CuAsOSe (P21)
functional: r²SCAN
incompressibility: 24 GPa

HfGe2O6 (C2/c, monoclinic)
functional: r²SCAN+rVV10
incompressibility: 89 GPa

Cd4HgSeTe4 (I-4m2, tetragonal)
functional: GGA-PBEsol
incompressibility: 43 GPa

ZrRhAl (P-62m, hexagonal)
functional: r²SCAN
incompressibility: 159 GPa